Computed values

With PBEsol, we obtain for HgZn₃Te₂Se₂ [Cm, no. 8] a cell volume of 426.3 Å³, a number of formula units Z of 2 and a volume per atom of 26.64 Å³.

Calculations on AuCu [R-3m] with optPBE-vdW yield a volume of the unit cell (hexagonal axes, Z = 3) of 93.51 Å³ and a volume per atom of 15.59 Å³.

With r2SCAN, we obtain for ScSe [P-6m2, no. 187] a cell volume (2 atoms) of 41.46 Å³.

With MACE-MPA-0 (machine-learned potential), we obtain for Ba₂SrCa₁₅ [C2/m, no. 12] a volume of the unit cell (Z = 2) of 1624 Å³.

Calculations on HfTi [Cm, no. 8] with PET-MAD-S 1.6 (machine-learned potential) yield a cell volume (12 atoms) of 241.0 Å³.

Calculations on Ta₂Nb₄CN₅ [C2/m, no. 12] with r2SCAN+SOC yield a unit-cell volume of 256.8 Å³ and a number of atoms in the cell of 24.

Calculations on Mo12NiSi3 [Fm-3] with r2SCAN yield a volume of the conventional unit cell of 928.0 Å³ and a number of atoms in the cell of 64.

Calculations on CsLaIrSi₄ [Cmcm, no. 63] with r2SCAN yield a unit cell volume of 651.0 Å³ and a number of atoms in the cell of 28.

With vdW-DF2, we obtain for ZrTaC [P21/m] a cell volume V (Z = 2) of 96.97 Å³ and a volume per atom of 16.16 Å³.

With r2SCAN+rVV10, we obtain for Ag₃ZrNbS₅ [Pc, no. 7] a unit-cell volume of 815.2 Å³, a number of atoms in the cell of 40 and a volume per atom of 20.38 Å³.

With LDA, we obtain for CuAl₃ [Pm-3m, no. 221] a conventional cell volume (Z = 1) of 56.96 Å³.

Calculations on Ir₄HgP₁₂ [Im-3, no. 204] with r2SCAN yield a cell volume V (Z = 2) of 533.1 Å³.

Calculations on LaPO₄ [I4₁/a, no. 88] with rev-vdW-DF2 yield a cell volume V of 296.1 Å³, a number of formula units Z of 4 and a volume per atom of 12.34 Å³.

With r2SCAN+U, we obtain for Gd3UO7 [P-1] a cell volume V (22 atoms) of 322.5 Å³.

With HSEsol, we obtain for La₃Au₃BiSbPH₃ [R3, no. 146] a conventional cell volume (hexagonal axes, 36 atoms) of 704.7 Å³ and a volume per atom of 19.57 Å³.

With r2SCAN+rVV10, we obtain for Li₂CdSnS₄ [C2/m, no. 12] a conventional cell volume of 737.0 Å³ and a number of formula units Z of 4.